First-principles data

With r2SCAN+rVV10, we obtain for BiAsTe3 (space group P21/m) a conventional cell volume (10 atoms) of 328.4 Å³. Calculations on TaSiC2 (space group P3m1) with GGA-PBE yield a cell volume V of 98.48 Å³ and a number of formula units Z of 2. Calculations on EuMgSb (space group I4/mmm) with GGA-PBEsol yield a volume of the unit cell of 319.0 Å³, a number of atoms in the cell of 12 and a volume per atom of 26.58 Å³. With r2SCAN+rVV10, we obtain for Rb2ZnGeSe4 (space group I-42m) a volume of the unit cell of 440.6 Å³, a number of formula units Z of 2 and a volume per atom of 27.54 Å³. Calculations on SnHfSSe3 (space group Cm) with rev-vdW-DF2 yield a cell volume (Z = 2) of 303.1 Å³. Calculations on CsDyCdSe3 (space group Cmcm) with vdW-DF-cx yield a volume of the unit cell of 731.0 Å³ and a number of formula units Z of 4. With r²SCAN, we obtain for Ca2Mg2AgAu3Zn2 (space group C2) a unit cell volume of 418.0 Å³ and a number of atoms in the cell of 20. With GGA-PBEsol, we obtain for cubic KZnF3 a cell volume V (Z = 1) of 66.83 Å³.